Calculated properties

Calculations on In3Ni2Y3 (P-62m, no. 189) with r²SCAN yield a bulk modulus of 78 GPa.
Calculations on face-centered cubic Nd with r²SCAN yield an interband ε2 (0.5 eV) of 33, an interband ε2 (0.75 eV) of 45, an interband ε2 (1 eV) of 48, an interband ε2 (1.25 eV) of 43, an interband ε2 (1.5 eV) of 27 and an interband ε2 (2 eV) of 17.